tetragonal Ag2MnSnS4 (I-4); r²SCAN; volume per atom 23.6 Å^3/atom
rhombohedral BaSrNiGa (R3m); r2SCAN+rVV10; size of the Sr NMR quadrupolar coupling CQ 12.7 MHz; highest nuclear quadrupole resonance frequency of strontium 2.12 MHz; zz component of the Ni electric-field-gradient tensor in its principal axis system 3.41 ×10²¹ V/m²; asymmetry parameter η of the Ni EFG tensor 0.00; size of the Ni NMR quadrupolar coupling CQ 13.3 MHz; highest nuclear quadrupole resonance frequency of nickel 6.67 MHz
BeAs2 (C2/c), electrons; HSE06 + spin-orbit coupling; maximum S²σ/τ at 300 K for abs(S) ≥ 100 μV/K 14 ×10¹⁰ W/(m K² s)
orthorhombic CaHfO3 (Cmcm); r²SCAN; effective hole mass parallel to a 0.80 m_e; hole effective mass along b 1.8 m_e; mh* along c 2.9 m_e
hexagonal NiRh2Sb3 (P63/mmc); r2SCAN+rVV10; volume per atom 18.3 Å^3/atom
Fm-3m MgO(100) on Fm-3m GeTe(100); r2SCAN+rVV10 with HSE06 band edges; valence-band offset (film minus the substrate) -1.94 eV; conduction-band offset (film minus the substrate) 4.47 eV
indium replacing silicon at the interface between CoSi(001) and Si(001), 1.35×10¹⁴ per cm²; r²SCAN (remark: the contact is strongly strained; the reference site may not be converged; an idealized interface; this method failed its lab check); segregation energy relative to bulk silicon -1.57 eV; interfacial segregation energy relative to bulk CoSi -3.13 eV; transfer energy from bulk Si to bulk CoSi 1.56 eV
HfTiCoCu (F-43m); r2SCAN + spin-orbit coupling; orbital moment per Hf atom (M ∥ a) 0.002 μ_B; orbital moment per Ti atom (M ∥ a) -0.049 μ_B; orbital moment per Co atom (M ∥ a) 0.064 μ_B; orbital moment per Cu atom (M ∥ a) 0.008 μ_B